| Formula | Symmetry | System | Functional | Remark | Lattice thermal conductivity along the most conductive direction at room temperature (BTE, r2SCAN+U) [W/(m K)] | Orientation-averaged κ_ph at room temperature with all elements monoisotopic (Boltzmann transport, r2SCAN with a Hubbard U correction) [W/(m K)] | a-axis lattice thermal conductivity κ_lat at room temperature (r2SCAN+U, phonon BTE) [W/(m K)] | b-axis lattice thermal conductivity κ_l at room temperature from Boltzmann transport theory at the r²SCAN+U level [W/(m K)] | Lattice thermal conductivity along the c axis at room temperature (BTE, r2SCAN+U) [W/(m K)] |
|---|---|---|---|---|---|---|---|---|---|
| Cs₄CoTiO₆ | C2/m | temperature: 300 | r²SCAN+U | without scattering by spins | 1.42 | 0.90 | 0.62 | 1.42 | 0.67 |